Crystal, Symmetry, Method, Result
SrPdSnSi2, "I4mm, #107", r2SCAN, Pd 4d orbital occupancy per atom 9.3; Pd 4d-band center vs. E_F (occupied states) -4.10 eV; Sn 5s orbital occupancy per atom 1.5; Sn 5s-band center vs. E_F (occupied states) -7.62 eV; Sn 5p orbital occupancy per atom 2.9; Sn 5p-band center vs. E_F (occupied states) -3.31 eV
Ta5Mo2, "P-1, #2", r2SCAN, Ta 5d orbital occupancy per atom 4.0; Ta 5d-band center vs. E_F (occupied states) -1.91 eV; Mo 4d orbital occupancy per atom 5.3; Mo 4d-band center vs. E_F (occupied states) -2.09 eV
Nd2Zn3Ge6, "Cmcm, #63", r2SCAN, Nd 5d orbital occupancy per atom 2.4; Nd 5d-band center vs. E_F (occupied states) -3.09 eV; Zn 3d orbital occupancy per atom 9.9; Zn 3d-band center vs. E_F (occupied states) -8.02 eV; Ge 4s orbital occupancy per atom 1.4; Ge 4s-band center vs. E_F (occupied states) -8.91 eV
Sc2GeN, R-3m, r2SCAN, N 2p orbital occupancy per atom 4.2; N 2p-band center vs. E_F (occupied states) -4.26 eV
Nb3Ir4Ga, "P4/mmm, #123", r2SCAN, Ga 4p orbital occupancy per atom 2.3; Ga 4p-band center vs. E_F (occupied states) -4.97 eV
BaRh2GaGe, "I4mm, #107", r2SCAN, Ga 4p orbital occupancy per atom 2.2; Ga 4p-band center vs. E_F (occupied states) -2.47 eV; Ge 4s orbital occupancy per atom 1.5; Ge 4s-band center vs. E_F (occupied states) -8.82 eV; Ge 4p orbital occupancy per atom 2.9; Ge 4p-band center vs. E_F (occupied states) -3.01 eV
clinoenstatite (MgSiO3), "P21/c, #14", r2SCAN, Si 3p orbital occupancy per atom 0.9; normalized first moment of the occupied Si 3p projected density of states about the VBM -4.45 eV; O 2p orbital occupancy per atom 5.3; normalized first moment of the occupied O 2p projected density of states about the VBM -2.65 eV
Tl2HfCl2F4, "C2/m, #12", r2SCAN+rVV10, Tl 6s orbital occupancy per atom 1.9; normalized first moment of the occupied Tl 6s projected density of states about the VBM -2.26 eV; Tl 6p orbital occupancy per atom 0.5; normalized first moment of the occupied Tl 6p projected density of states about the VBM -2.97 eV; Hf 5d orbital occupancy per atom 1.6; normalized first moment of the occupied Hf 5d projected density of states about the VBM -3.87 eV
Rb6AuH3Cl2, C2/m, r2SCAN+rVV10, Cl 3p orbital occupancy per atom 5.8; normalized first moment of the occupied Cl 3p projected density of states about the VBM -2.39 eV
PdPtAuAl, P4mm, r2SCAN, Pd 4d orbital occupancy per atom 9.4; Pd 4d-band center vs. E_F (occupied states) -3.35 eV; Pt 5d orbital occupancy per atom 9.1; Pt 5d-band center vs. E_F (occupied states) -3.72 eV; Au 5d orbital occupancy per atom 9.7; Au 5d-band center vs. E_F (occupied states) -4.07 eV
BaNiRuO6, "C2, #5", r2SCAN+U, Ba 5p orbital occupancy per atom 5.9; normalized first moment of the occupied Ba 5p projected density of states about the VBM -10.88 eV; Ni 3d orbital occupancy per atom 8.0; normalized first moment of the occupied Ni 3d projected density of states about the VBM -3.42 eV; Ru 4d orbital occupancy per atom 5.3; normalized first moment of the occupied Ru 4d projected density of states about the VBM -5.31 eV
La3CO2, Fddd, r2SCAN, O 2p orbital occupancy per atom 4.8; O 2p-band center vs. E_F (occupied states) -4.62 eV
Tl3Sr2UTe6, "C2/m, #12", r2SCAN+rVV10, Tl 6s orbital occupancy per atom 1.9; normalized first moment of the occupied Tl 6s projected density of states about the VBM -4.45 eV; Tl 6p orbital occupancy per atom 1.1; U 6d orbital occupancy per atom 2.7; U 5f orbital occupancy per atom 2.9; normalized first moment of the occupied U 5f projected density of states about the VBM -0.71 eV
Pd3Au12In, "P4/mmm, #123", r2SCAN, In 5p orbital occupancy per atom 2.4; In 5p-band center vs. E_F (occupied states) -4.37 eV
Ca(BF4)2, "R-3, #148", r2SCAN+rVV10, B 2p orbital occupancy per atom 0.8; normalized first moment of the occupied B 2p projected density of states about the VBM -4.45 eV; F 2p orbital occupancy per atom 5.6; normalized first moment of the occupied F 2p projected density of states about the VBM -2.09 eV
Cs4Fe2S5, "P-1, #2", r2SCAN+rVV10, Cs 5p orbital occupancy per atom 6.0; normalized first moment of the occupied Cs 5p projected density of states about the VBM -8.28 eV; Fe 3d orbital occupancy per atom 6.2; normalized first moment of the occupied Fe 3d projected density of states about the VBM -3.67 eV; S 3p orbital occupancy per atom 5.1; normalized first moment of the occupied S 3p projected density of states about the VBM -2.00 eV
CeSb3S6, P21/m, r2SCAN+rVV10, Ce 5d orbital occupancy per atom 1.8; Ce 4f orbital occupancy per atom 1.2; normalized first moment of the occupied Ce 4f projected density of states about the VBM -0.38 eV; Sb 5s orbital occupancy per atom 1.9; normalized first moment of the occupied Sb 5s projected density of states about the VBM -9.27 eV; Sb 5p orbital occupancy per atom 2.4
Na2In, C2221, r2SCAN, In 5s orbital occupancy per atom 1.4; In 5s-band center vs. E_F (occupied states) -4.93 eV; In 5p orbital occupancy per atom 2.6; In 5p-band center vs. E_F (occupied states) -1.57 eV
C6H6Cl2N2Pt, P21/c, r2SCAN+rVV10, Pt 5d orbital occupancy per atom 8.4; normalized first moment of the occupied Pt 5d projected density of states about the VBM -1.76 eV; C 2p orbital occupancy per atom 2.7; normalized first moment of the occupied C 2p projected density of states about the VBM -5.41 eV; N 2p orbital occupancy per atom 3.6; normalized first moment of the occupied N 2p projected density of states about the VBM -5.85 eV
K2Pd2NpS4, "C2/m, #12", r2SCAN, K 3p orbital occupancy per atom 6.0; K 3p-band center vs. E_F (occupied states) -14.29 eV; Pd 4d orbital occupancy per atom 9.1; Pd 4d-band center vs. E_F (occupied states) -2.71 eV; Np 6d orbital occupancy per atom 2.4; Np 5f orbital occupancy per atom 4.0
SrMgH4, "Cmc21, #36", r2SCAN, H 1s orbital occupancy per atom 1.7; normalized first moment of the occupied H 1s projected density of states about the VBM -2.28 eV
KCu3F8, "C2/m, #12", r2SCAN, K 3p orbital occupancy per atom 6.0; normalized first moment of the occupied K 3p projected density of states about the VBM -10.50 eV; Cu 3d orbital occupancy per atom 9.0; normalized first moment of the occupied Cu 3d projected density of states about the VBM -2.55 eV; F 2p orbital occupancy per atom 5.7; normalized first moment of the occupied F 2p projected density of states about the VBM -3.50 eV
Cs2Rb3NpO6, "C2/m, #12", r2SCAN, Cs 5p orbital occupancy per atom 5.9; normalized first moment of the occupied Cs 5p projected density of states about the VBM -7.45 eV; Rb 4p orbital occupancy per atom 5.9; normalized first moment of the occupied Rb 4p projected density of states about the VBM -10.31 eV; Np 6d orbital occupancy per atom 1.8; normalized first moment of the occupied Np 6d projected density of states about the VBM -2.53 eV
BaAg2HfF8, "P2/m, #10", r2SCAN, Ag 4d orbital occupancy per atom 9.9; normalized first moment of the occupied Ag 4d projected density of states about the VBM -0.96 eV; Ba 5p orbital occupancy per atom 5.9; normalized first moment of the occupied Ba 5p projected density of states about the VBM -10.83 eV; Hf 5d orbital occupancy per atom 1.4; normalized first moment of the occupied Hf 5d projected density of states about the VBM -5.49 eV